Simulation summary

Ir4CoAl3 in #156 by PET-OMat-S (machine-learned potential) -> cell volume V 111.5 Å³, number of atoms in the cell 8, volume per atom 13.94 Å³
CuHg3O4 in #15 by r2SCAN+U -> unit cell volume (Z = 4) 496.6 Å³
Co3IrNi in Cm by PET-OMat-S (machine-learned potential) -> volume of the conventional unit cell 116.7 Å³, number of atoms in the cell 10
TiHg in #123 by revTPSS -> cell volume 36.36 Å³, number of formula units Z 1